First-principles data

Task: estimate the r²SCAN+U result for tetragonal CaScMo₂O₈ (#82) (remark: without LO-TO splitting).
Answer: top optical phonon 876 cm⁻¹

Q: What does DFT (r2SCAN) give for CsVS2O8 (C2/m)?
A: The mean distance from the Cs site to its 10 nearest neighbours is 3.214 Å.

Q: What does DFT (r2SCAN) give for Sr2PtGe3 (Pmm2)?
A: The colour CIELAB (L*) is 73, the colour CIELAB (a*) is 1, the colour CIELAB (b*) is -1 and the colour CIELAB (C*) is 2.

Task: estimate the DFT (r2SCAN) result for orthorhombic Li₃AlSb₂ (#72).
Answer: electron density of states mass 0.37 m_e, effective density of conduction states at 300 K 5.6e+18 per cm³, distance to the next conduction band 0.86 eV, hole mass 0.41 m_e, hole density of states mass 0.51 m_e and effective density of valence states at 300 K 9.1e+18 per cm³

Q: What does DFT (PBEsol) give for cubic PtFe₂ (#225)?
A: The volume is 15.9 Å³ per atom.

Q: What does r²SCAN+U give for orthorhombic Sr₄FeOsO₈ (#65)?
A: The hole mass (along c) is 1.1 m_e and the hole mass (along a) is 2.3 m_e.

Task: estimate the DFT (r2SCAN) result for tetragonal Ba₂CaIn₂O₆ (#139) (remark: without LO-TO splitting).
Answer: top optical phonon 603 cm⁻¹

Task: estimate the hybrid DFT (HSE06) result for monoclinic AcTaO₄ (#15).
Answer: calculated least direct gap 6.03 eV

Task: estimate the hybrid DFT (HSE06) result for monoclinic Ni₃VO₄(AsO₄) (#12).
Answer: sizes of the largest moments within atomic spheres (Ni) 1.71 μB

Task: estimate the DFT (r2SCAN) result for triclinic DyCoSn₂ (#2).
Answer: electrons per atom (filled shells, Sn 5p) 2.8 and band centre from the Fermi level (filled shells, Sn 5p) -3.05 eV

Task: estimate the DFT (r2SCAN) result for tetragonal HfGa (#141).
Answer: bulk modulus 134 GPa

Q: What does DFT (r2SCAN) give for rhombohedral La₂Mg₂Zn₁₅ (#166)?
A: The states at the Fermi level per eV per atom of its element (La 5d) is 0.68, the states at the Fermi level per eV per atom of its element (La 4f) is 0.080 and the states at the Fermi level per eV per atom of its element (Zn 3d) is 0.005.

Q: What does r²SCAN+D3(BJ) give for trigonal NbWMoS₆ (#156) (uniaxial strain ∥ [112̄0]: -1.5%)?
A: The volume is 18.1 Å³ per atom.

Task: estimate the BEEF-vdW result for cubic PdNiIn₂ (#225).
Answer: lowest optical phonon at the zone centre (negative if imaginary) 91.28 cm⁻¹

Task: estimate the r²SCAN+rVV10 result for YMnTe3 (P21/m).
Answer: rms displacement at 298 K (Te, a) 0.113 Å, rms displacement at 298 K (Te, b) 0.102 Å and rms displacement at 298 K (Te, c) 0.100 Å

Task: estimate the hybrid DFT (HSE06) result for gamma-NaBH₄.
Answer: calculated least direct gap 7.85 eV

Task: estimate the DFT (r2SCAN) result for tetragonal CaPd₂O₄ (#88).
Answer: net moment 0.20 μB per atom

Task: estimate the r²SCAN+rVV10 result for triclinic C₁₈H₈BrCl₂F₃N₄ (#2).
Answer: energy above hull 333 meV/atom, cohesive energy 5.21 eV/atom and density 1.88 g/cm³

Task: estimate the DFT (r2SCAN) result for P at infinite dilution in trigonal W₅B₁₈P (#156) (remark: with the P on B).
Answer: heat of solution of the dopant 2.50 eV, heat of solution of the dopant at saturation 3.90 eV, change of volume by one atom of the dopant 7.5 Å³ and binding energy of the dopant with a vacancy 2.41 eV

Task: estimate the DFT (r2SCAN) result for rhombohedral Ba₂Mg(BO₃)₂ (#166).
Answer: electron density of states mass 2.9 m_e, effective density of conduction states at 300 K 1.2e+20 per cm³, distance to the next conduction band 0.01 eV, hole mass 1.6 m_e, hole density of states mass 1.9 m_e and effective density of valence states at 300 K 6.5e+19 per cm³

Q: What does r²SCAN+rVV10 give for K4V2S7 (C2/m)?
A: The electron mass (at 25° from the normal to the ab plane) is 1.5 m_e, the electron mass (along b) is 3.8 m_e and the electron mass (at 5° from [10−1]) is 11 m_e.

Task: estimate the DFT (r2SCAN) result for Sr2Ru2O7 (Fd-3m).
Answer: bulk modulus 162 GPa

Task: estimate the DFT (r2SCAN) result for tetragonal MnCrTa₂N₂ (#99).
Answer: energy of formation -0.79 eV per atom

Task: estimate the r²SCAN+rVV10 result for a-Ge₁₈Ga₁₆Te₆₆ (remark: a learned potential made the glass; its conductivities tend to be high).
Answer: Cahill-Pohl minimum thermal conductivity at 300 K 0.26 W/(m K), Cahill-Pohl minimum thermal conductivity at high temperature 0.27 W/(m K), longitudinal speed of sound 2.36 km/s and transverse speed of sound 1.31 km/s

Q: What does DFT (r2SCAN) give for the tetragonal Fe₇Ir (100) surface (#139) (film thickness 10.1 Å)?
A: The net moment is 2.57 μB per atom.

Q: What does DFT (r2SCAN) give for monoclinic Ag₃F₈ (#14)?
A: The electron mass (at 9° from the normal to the ab plane) is 3.4 m_e, the electron mass (along b) is 16 m_e and the electron mass (at 9° from a) is 38 m_e.

Task: estimate the DFT (r2SCAN) result for Zr5Ge4 (P41212) (at 600 K) (remark: metallic, and in good metals electrons carry most of the heat; the lattice part leaves out scattering by electrons, so may be too high).
Answer: lattice thermal conductivity (a) 2.6 W/(m K), lattice thermal conductivity (b) 2.6 W/(m K) and lattice thermal conductivity (c) 2.2 W/(m K)

Q: What does r²SCAN+U give for Ba2CoO4 (P21/c)?
A: The distance to the next valence band of its spin is 0.00 eV.

Q: What does r²SCAN+rVV10 give for monoclinic Cs₂Tb₂HfTe₆ (#12) (remark: 4f levels left out)?
A: The calculated band gap is 1.10 eV.

Task: estimate the hybrid DFT (HSE06) result for hole carriers in rhombohedral RbHoS₂ (#166).
Answer: Seebeck coefficient at 600 K (doping 1e+18 per cm³) 653 μV/K, Seebeck coefficient at 600 K (doping 1e+19 per cm³) 455 μV/K, Seebeck coefficient at 600 K (doping 1e+20 per cm³) 261 μV/K and Seebeck coefficient at 600 K (doping 1e+21 per cm³) 95 μV/K

Q: What does r²SCAN+U give for rhombohedral MnTi(SO₄)₃ (#161) (at T = 300 K)?
A: The cubic forces at classical thermal displacements percent of harmonic is 13.

Q: What does r²SCAN+rVV10 give for tetragonal SrAu₂O₄(100) on top of cubic CsF(110)?
A: The work of separation is 0.96 J/m², the shortest distance across is 2.04 Å and the interface dipole is 2.52 eV.